DFT results

[r2SCAN] Bi₇Ta₃O₁₈ (P1): electronic part of the relative permittivity (εel) = 5.67, ionic dielectric constant ε_ion = 68.9, optical refractive index = 2.38, n_max − n_min = 0.109, optical reflectivity at photon energies below Eg = 0.167, αel = 59.7 Å³ per formula unit
[r2SCAN] Au6InO8Cl (Fm-3m): shortest Au–O distance = 2.08 Å, shortest In–O distance = 2.35 Å, shortest Au–Cl distance = 3.50 Å
[DD-PBE0+SOC] lithium hexafluorotantalate (C2/m), constrained to the LiVF₆ lattice: calculated bandgap = 11.72 eV
[r2SCAN] La₄Rh₂In₅ (P2/m): mean atoms-in-molecules (AIM) charge on La = 1.34 e, mean atoms-in-molecules (AIM) charge on Rh = -1.30 e, mean atoms-in-molecules (AIM) charge on In = -0.55 e
[HSE06] Sc₂RuIr (P4/mmm): calculated bandgap = 0.00 eV
[PBEsol] (100) Ta₃Mo₅ surface (I4mm), 11.2-Å-thick slab: work function Φ = 4.62 eV
[r2SCAN] ZnZr₄N₂S (P-6m2): reflectivity at 450 nm = 49 %, reflectivity at 550 nm = 53 %, reflectivity at 633 nm = 58 %, reflectivity at 650 nm = 59 %
[r2SCAN] LaRhPb (P-62m): reflectivity at 450 nm = 50 %, reflectivity at 550 nm = 49 %, reflectivity at 633 nm = 53 %, reflectivity at 650 nm = 54 %
[r²SCAN+rVV10 with HSE06 band edges] P-3m1 BaMg2P2(10-11) on P6322 SrTa4O11(11-22): VBO (BaMg₂P₂ − SrTa₄O₁₁) = 3.46 eV, CBO (BaMg₂P₂ − SrTa₄O₁₁) = 0.31 eV
[r2SCAN] Mg₇Ag₂In (P3m1): mean atoms-in-molecules (AIM) charge on Mg = 1.38 e, mean atoms-in-molecules (AIM) charge on Ag = -3.27 e, mean atoms-in-molecules (AIM) charge on In = -3.11 e
[r²SCAN+rVV10] VP2S6 (P1), at 600 K: lattice heat conductivity = 3.4 W/(m·K), monoisotopic lattice thermal conductivity = 3.4 W/(m·K), κph with boundary scattering for 100 nm grains = 2.5 W/(m·K), thermal diffusivity α (lattice only) = 1.8 mm²/s, ρc_v = 1.86 MJ/(m³ K), heat-capacity-weighted anharmonic linewidth-to-frequency ratio in percent = 2.7
[r2SCAN] NbWCN (Pm), -1% biaxial strain in the (001) plane: a-axis lattice constant = 5.376 Å, unit-cell edge length b = 3.140 Å, c-axis length = 6.024 Å, calculated density = 9.888 g/cm3, mean nearest-neighbor separation = 1.982 Å, shortest W nearest-neighbour distance = 1.943 Å
[r2SCAN] LaY₂Pd₂AgIn₃ (Amm2): bare Drude plasma energy = 3.34 eV, lowest principal unscreened plasma frequency = 2.45 eV, first (lowest) plasmon energy = 11.75 eV, solar absorptivity of the opaque material = 43 %, visible light transmission (VLT) through a 10 nm film = 25 %, hyperbolic bandwidth = 0.00 eV
[PBEsol+DMFT] Cu₂AgNi₃O₆ (C2/m): largest long-lived d-shell local moment in the paramagnetic state = 1.829 μB, instantaneous d-shell moment (maximum over sites) = 1.884 μB
[SCAN] Hf2ZrCN (R3m): density of states N(E) averaged over approximately EF ± 0.2 eV = 0.622 states/eV per atom
[r²SCAN+rVV10] amorphous TaYZrOx (Ta:Y:Zr = 80:14:6) (remark: a learned potential made the glass): mass density (ρ) = 7.14 g/cm3
[r2SCAN] (107) Ba₃Au₄Al₄ surface (Immm): work function Φ = 3.10 eV
[r2SCAN] Ta₂Ni₉Ga (P4/mmm): Fermi-level density of states g(EF) in the presence of SOC = 0.51 per eV per atom
[r²SCAN + spin-orbit coupling] C10H14O4Pd (P21/c): spin splitting ΔEVB = 0.00 meV, valence-band spin-splitting coefficient α = 0.00 eV Å, spin-splitting energy ΔE (CB) = 0.00 meV, conduction-band spin-splitting coefficient α = 0.00 eV Å
[MS-PBEl] Hf₄NiGe (I422) (remark: doubtful: the average over energy may be far from the value at the Fermi level itself, and can even change the other way): density of states N(E) averaged over approximately EF ± 0.2 eV = 1.151 states/eV per atom
[r2SCAN] BaMg₂N₂ (I4/mmm): energy above hull (E_hull) = 59 meV/atom, cohesive energy per atom = 3.77 eV/atom, calculated density = 4.50 g/cm3
[r2SCAN] (101) Bi₅Ti₂Ta₁₅Nb₂O₅₄ surface (P1): surface energy = 1.01 J/m²
[r2SCAN] Ra₂CaRuO₆ (Fm-3m): net magnetization = 0.00 μB/atom
[PET-OMat-S (machine-learned potential)] (010) cobalt phosphosulfide surface (Pmn2₁), 13.1-Å-thick slab: surface energy = 1.25 J/m²
[HSE06 + spin-orbit coupling] ordered Sb₂Te₁.₅Se₁.₅ (Cm): thermopower S (undoped, T = 300 K) = -7 μV/K, thermopower S (undoped, T = 600 K) = 10 μV/K, thermopower S (undoped, T = 900 K) = 26 μV/K
[r2SCAN] MgPtGe (Pnma), (210) surface: work function Φ = 4.27 eV
[vdW-DF-cx] (111) MnIr₃ surface (Pm-3m), 6.5-Å-thick slab (remark: doubtful: it includes the strain energy of another functional's geometry): surface energy = 3.27 J/m²
[r2SCAN] Y3BiO7 (P-1): 24 component of the elastic stiffness tensor in Voigt notation = 3.2 GPa, 25 component of the elastic stiffness tensor in Voigt notation = 2.6 GPa, 26 component of the elastic stiffness tensor in Voigt notation = 9.4 GPa, 34 component of the elastic stiffness tensor in Voigt notation = 7.2 GPa, 35 component of the elastic stiffness tensor in Voigt notation = -13.4 GPa, 36 component of the elastic stiffness tensor in Voigt notation = 8.5 GPa
[PBEsol] Cs₃Rb₂CuBiSb (R3m): electron effective mass = 0.17 mₑ
[LDA] CaInCl3 (Cmcm): lowest Γ-point phonon frequency excluding acoustic modes (imaginary reported as negative) = 35.22 1/cm
[r2SCAN] Ca₃U₂PuN₆ (C2/m): N(EF) = 0.36 per eV per atom
[r2SCAN] BaRh₂GaGe (I4mm): 11 component of the elastic stiffness tensor in Voigt notation = 143 GPa, 12 component of the elastic stiffness tensor in Voigt notation = 63.4 GPa, 13 component of the elastic stiffness tensor in Voigt notation = 41.2 GPa, 33 component of the elastic stiffness tensor in Voigt notation = 64.7 GPa, 44 component of the elastic stiffness tensor in Voigt notation = 47.3 GPa, 66 component of the elastic stiffness tensor in Voigt notation = 62.1 GPa